Computed values

InAlN2 (space group R-3m)
functional: PET-OMAD-S (machine-learned potential)
remark: without LO-TO splitting
highest zone-center phonon: 618 cm⁻¹

B2 RuGa (space group Pm-3m)
functional: PET-OMAD-S (machine-learned potential)
remark: without LO-TO splitting
highest zone-center phonon: 221 cm⁻¹